Calculated properties

crystal  space group  functional  result
mu-Ni6Ta7  -  DFT-PBEsol  volume of the unit cell (hexagonal axes, 39 atoms) 547.8 Å³; volume per atom 14.05 Å³
Y3SiS2  Immm  DFT-r2SCAN  cell volume V (Z = 2) 271.4 Å³
magnesium cadmium zinc selenide MgCdZn3Se5  R3m  DFT-PBEsol  unit cell volume (hexagonal axes) 728.0 Å³; number of atoms in the cell 30
FeNbTe3  P21/m  r²SCAN+rVV10  cell volume (10 atoms) 267.8 Å³
platinum tin telluride PtSnTe  P2_13  DFT-PBE  volume of the conventional unit cell (Z = 4) 286.4 Å³
C1b MnPtSb  -  MACE-MPA-0 (machine-learned potential)  cell volume (12 atoms) 244.3 Å³
Ta2WVS8  Pmm2  r²SCAN+D3(BJ)  unit-cell volume 224.6 Å³; number of atoms in the cell 12; volume per atom 18.72 Å³
yttrium scandium tin nitride Y2Sc2Sn2N  I4/mmm  PET-OMat-S (machine-learned potential)  unit-cell volume (Z = 2) 313.9 Å³; volume per atom 22.42 Å³
In6SbAs2P3  P31m  WC  conventional cell volume (12 atoms) 337.4 Å³
strontium hafnium zirconium oxide Sr2HfZrO6  I4/m  DFT-PBEsol  volume of the unit cell (20 atoms) 271.8 Å³
BiPaO4  I41/amd  DFT-PBEsol  unit cell volume 323.0 Å³; number of formula units Z 4
lithium copper titanium oxide LiCu3Ti2O6  C2/m  r²SCAN+U  volume of the conventional unit cell (Z = 2) 267.6 Å³